Q: What does r2SCAN+rVV10 give for monoclinic CoGe(110) covered by tetragonal NbAs(001)?
A: The minimum distance across the interface d_min is 2.31 Å.

Task: estimate the r2SCAN+rVV10 result for SiO2(100) [P41212] covered by cubic LiCl(100), fit 2.
Answer: minimum distance across the interface d_min 1.76 Å

Q: What does r2SCAN+rVV10 give for cubic Rb3AuO(110) covered by cubic LaTe(100)?
A: The minimum distance across the interface d_min is 2.00 Å and the interfacial dipole energy is 1.92 eV.

Task: estimate the r2SCAN+rVV10 result for hexagonal Si3N4(10-10) covered by orthorhombic V3B4(001).
Answer: minimum distance across the interface d_min 1.98 Å and interfacial dipole energy -1.46 eV

Task: estimate the r2SCAN+rVV10 result for Fdd2 Sr3P4(100) on P-43m Cu3TaTe4(110).
Answer: minimum distance across the interface d_min 2.25 Å

Q: What does r2SCAN+rVV10 give for monoclinic HfO2(11-1) covered by AuCu3-type TmIn3(100)?
A: The minimum distance across the interface d_min is 2.09 Å and the interfacial dipole energy is 0.0471 eV.

Task: estimate the r2SCAN+rVV10 result for TiO2(100) [P42/mnm] covered by hexagonal YCu5(11-21).
Answer: minimum distance across the interface d_min 1.96 Å and interfacial dipole energy -1.53 eV

Q: What does r2SCAN+rVV10 give for Cmcm AgCuS(010) on F-43m GaAs(100)?
A: The minimum distance across the interface d_min is 2.32 Å and the interfacial dipole energy is -0.514 eV.

Q: What does r2SCAN+rVV10 give for tetragonal AgGaS2(101) covered by chalcopyrite MgGeP2(101), fit 3?
A: The closest atomic contact across the interface is 2.37 Å.

Q: What does r2SCAN+rVV10 give for P4/mmm MnPt(101) on P63/mmc MoS2(0001)?
A: The minimum distance across the interface d_min is 2.43 Å and the interfacial dipole energy is 0.100 eV.

Q: What does r2SCAN+rVV10 give for orthorhombic Na2PtO2(001) covered by hexagonal Nb3Te4(10-10)?
A: The minimum distance across the interface d_min is 2.09 Å and the interfacial dipole energy is 2.01 eV.

Task: estimate the r2SCAN+rVV10 result for zircon-type HfSiO4(110) covered by cubic TiRu(100).
Answer: minimum distance across the interface d_min 1.97 Å and interfacial dipole energy 0.01 eV